First-principles data

compound	symmetry	case	method	remark	result
Sn2OF5	C2/m	P substituting for O, 1 in 4	PBEsol	-	net magnetic moment of the simulation cell (spin only) 1 Bohr magnetons; largest single-site spin moment (m_max) 0.443 Bohr magnetons
Ga3Zn4Th	P4/mmm, tetragonal	-	r2SCAN	-	imaginary part of the dielectric constant due to interband transitions at 3 eV 21; imaginary part of the dielectric constant due to interband transitions at 5 eV 8.7
ZrGa2AgO6	P21/m, monoclinic	-	r2SCAN	-	crystal density 6.09 g/cc; energy above the convex hull of competing phases 216 meV atom⁻¹; E_coh 5.13 eV/atom; DOS at the Fermi level 0.15 per eV per atom
Ni(OH)F	R3m	-	HSE06	-	theoretical E_gap 5.38 eV
GaTiRh2	C2/m, monoclinic	-	r2SCAN	-	crystal density 9.53 g/cc; energy above the convex hull of competing phases 67 meV atom⁻¹; E_coh 5.49 eV/atom; DOS at the Fermi level 0.26 per eV per atom
double perovskite RuHoSr2O6	-	-	r2SCAN	-	single-axis rms displacement u_rms (Sr, 298 K) 0.088 Å; single-axis rms displacement u_rms (Ho, 298 K) 0.061 Å; single-axis rms displacement u_rms (Ru, 298 K) 0.053 Å; single-axis rms displacement u_rms (O, 298 K) 0.089 Å
Ni6Co3Fe5	Cm, monoclinic	-	PET-OMat-S (machine-learned potential)	-	ΔHf 0.00 eV/atom
TiPdPtZn	I-4m2	-	r2SCAN	metallic, and in good metals electrons carry most of the heat	bulk-to-shear modulus ratio 2.77; compressional wave velocity 4.91 km s⁻¹; transverse wave speed cT 2.43 km s⁻¹; mean sound velocity vm 2.72 km s⁻¹; Debye characteristic temperature 332 K; lower limit of lattice thermal conductivity 0.91 W/m-K